Within r2SCAN meta-GGA, the (01-12) face of YAB (YAl3B4O12) (R32, #155) (O-terminated, with YBO (out of YAlB2O2) and O beneath and, on the other side, O-terminated, with AlBO (out of YAlB2O2), O and O beneath) is found to have a mean surface energy of 1.29 J/m², a filled surface states above valence top of 0.93 eV, an empty surface states below conduction bottom of 0.51 eV and a mean tensile surface stress averaged over directions of 1.1 N/m.